Simulation summary

compound  symmetry  method  bulk modulus B_0 [GPa]
Cd4HgO5  I4/m, tetragonal  r2SCAN meta-GGA  146